Simulation summary

Compound  Space group  Method  Result
Co2LaB2  I4/mmm, No. 139  GGA-PBEsol  unit cell volume 128.7 Å³; number of atoms in the cell 10
Zr6Ti7B16  P-3m1  r²SCAN  unit cell volume (29 atoms) 323.9 Å³
SrCaAu2Ga2  P-3m1  r²SCAN  volume of the conventional unit cell 139.0 Å³; number of formula units Z 1; volume per atom 23.16 Å³
AlAuTe2  I4/mcm, No. 140  GGA-PBE  cell volume V (16 atoms) 424.2 Å³; volume per atom 26.51 Å³
Ga2Ca3Ge3  Pnma, No. 62  r²SCAN  unit cell volume 721.0 Å³; number of atoms in the cell 32
ZnLa4C  C2/c, No. 15  r²SCAN  conventional cell volume (24 atoms) 714.5 Å³
BaCu2GeO4  P-3m1, No. 164  GGA-PBE  unit cell volume (8 atoms) 139.8 Å³; volume per atom 17.48 Å³
Pt5LaAs  P4/mmm, No. 123  r²SCAN  cell volume (7 atoms) 125.8 Å³; volume per atom 17.97 Å³
hexagonal pentatantalum trisilicide  P63/mcm, No. 193  MACE-MPA-0 (machine-learned potential)  unit cell volume (Z = 2) 255.4 Å³; volume per atom 15.96 Å³
hexagonal cadmium sulphide  -  HSE  unit cell volume (Z = 2) 102.5 Å³
NiCuZr4  I422, No. 97  EAM (force field)  unit cell volume (12 atoms) 215.3 Å³
HgCd2S2Te  Imm2, No. 44  TPSS  cell volume 352.8 Å³; number of atoms in the cell 12
SnBe4S4  P3m1, No. 156  r2SCAN+rVV10  cell volume V (Z = 8) 1139 Å³
Al3BN2P2  P-4m2  MACE-MPA-0 (machine-learned potential)  cell volume (Z = 1) 104.8 Å³; volume per atom 13.10 Å³
BaN2  C2/m  r2SCAN+D3  unit cell volume (12 atoms) 229.7 Å³
GaY3C  Pm-3m, No. 221  GGA-PBE  cell volume 114.8 Å³; number of atoms in the cell 5; volume per atom 22.95 Å³